First-principles data

monoclinic In$_{8}$As$_{2}$PSb$_{5}$ (space group Cm) by DFT-PBEsol → ΔH$_{mix}$ relative to In$_{8}$P$_{3}$Sb$_{5}$ (Cm) and In$_{8}$As$_{3}$Sb$_{5}$ (Cm) 0.279 meV atom⁻¹